r2SCAN meta-GGA gives VMo₃ (Cmcm) a volume of the conventional unit cell (16 atoms) of 241.2 Å³.
r2SCAN+D3(BJ) gives Pt6CuSb (Fm-3m) a volume of the conventional unit cell of 488.0 Å³ and a number of atoms in the cell of 32.
r2SCAN+D3(BJ) predicts that TaTi₂S₂Se₄ (P3m1) has a volume of the conventional unit cell of 195.9 Å³ and a number of atoms in the cell of 9.
r2SCAN meta-GGA gives LuYLi₆P₄ (C2/m) a volume of the conventional unit cell of 378.5 Å³ and a number of formula units Z of 2.
SevenNet-0 (machine-learned potential) gives Pb₂Zr₃HfAs₂ (P3m1) a volume of the conventional unit cell (8 atoms) of 184.5 Å³.
DFT (PBEsol) gives InTa₃ (Pm-3n) a volume of the conventional unit cell (Z = 2) of 145.8 Å³.
vdW-DF3-opt1 gives Zn₃Y₆Si₂Ge (C2/m) a volume of the conventional unit cell (Z = 2) of 511.2 Å³.
BEEF-vdW gives GaSi₃C₃N (Pm) a volume of the conventional unit cell of 85.72 Å³, a number of atoms in the cell of 8 and a volume per atom of 10.71 Å³.
r2SCAN meta-GGA gives Rh₆MnMo (P4/mmm) a volume of the conventional unit cell of 111.2 Å³, a number of atoms in the cell of 8 and a volume per atom of 13.90 Å³.
DFT (PBEsol) predicts that HZO (HfZrO₄) (Cmmm) has a volume of the conventional unit cell (12 atoms) of 150.1 Å³.
r2SCAN+rVV10 predicts that InCuSi₂As₄ (I-4) has a volume of the conventional unit cell of 352.3 Å³ and a number of atoms in the cell of 16.
DFT-LDA predicts that Hf₄O (Pm-3m) has a volume of the conventional unit cell of 85.52 Å³ and a number of formula units Z of 1.
SevenNet-0 (machine-learned potential) predicts that ZrHf₂Mg (Pmm2) has a volume of the conventional unit cell (12 atoms) of 268.5 Å³.
r2SCAN meta-GGA gives Ru₂Tm (P6₃/mmc) a volume of the conventional unit cell (Z = 4) of 205.4 Å³.
MACE-MPA-0 (machine-learned potential) gives Co₅Ta (Cmmm) a volume of the conventional unit cell of 141.5 Å³ and a number of atoms in the cell of 12.
r2SCAN meta-GGA predicts that InKRb₂F₆ (P2₁/c) has a volume of the conventional unit cell (Z = 2) of 375.2 Å³ and a volume per atom of 18.76 Å³.
BEEF-vdW gives magnesium oxide (MgO) (R3m) a volume of the conventional unit cell (hexagonal axes, Z = 15) of 368.4 Å³.
PET-OMat-S (machine-learned potential) predicts that orthorhombic nickel germanide has a volume of the conventional unit cell of 109.1 Å³ and a number of formula units Z of 4.
PET-OMat-S (machine-learned potential) predicts that CuTa (P2₁/m) has a volume of the conventional unit cell of 60.44 Å³ and a number of atoms in the cell of 4.
DFT (PBEsol) gives TiCrGa6 (P4/mmm) a volume of the conventional unit cell (Z = 1) of 118.5 Å³.
DFT (PBEsol) gives AuTi₂C MAX phase a volume of the conventional unit cell of 108.0 Å³ and a number of formula units Z of 2.
MACE-MPA-0 (machine-learned potential) gives Ni₂YbAs₂ (Fmmm) a volume of the conventional unit cell of 323.1 Å³ and a number of atoms in the cell of 20.
r2SCAN meta-GGA predicts that RuKSe₂ (R3m) has a volume of the conventional unit cell (hexagonal axes, Z = 3) of 275.0 Å³.
r2SCAN meta-GGA predicts that Mo₄CP₃ (P6₃/mmc) has a volume of the conventional unit cell (16 atoms) of 217.9 Å³ and a volume per atom of 13.62 Å³.
MACE-MPA-0 (machine-learned potential) predicts that Au₃CuAg₄P₄ (I-42m) has a volume of the conventional unit cell (Z = 2) of 430.9 Å³.
DFT (PBE) gives plutonium tetraboride (PuB₄) (P4/mbm) a volume of the conventional unit cell of 201.8 Å³ and a number of formula units Z of 4.
r2SCAN meta-GGA predicts that Al₅P₃BiSb (R3m) has a volume of the conventional unit cell (hexagonal axes, Z = 3) of 727.7 Å³ and a volume per atom of 24.26 Å³.
r2SCAN meta-GGA predicts that CuGeP₂ (I-42d) has a volume of the conventional unit cell (Z = 4) of 297.3 Å³.
r2SCAN meta-GGA predicts that GaMnNi₂ (Fm-3m) has a volume of the conventional unit cell (Z = 4) of 192.0 Å³.
Stillinger-Weber (force field) predicts that HgCdTe₂ (P-4m2) has a volume of the conventional unit cell (4 atoms) of 135.4 Å³.
r2SCAN+U gives double perovskite UNiSr₂O₆ a volume of the conventional unit cell (Z = 2) of 272.4 Å³.
DFT (PBE) predicts that cubic Laves phase W₂Hf has a volume of the conventional unit cell (24 atoms) of 442.1 Å³ and a volume per atom of 18.42 Å³.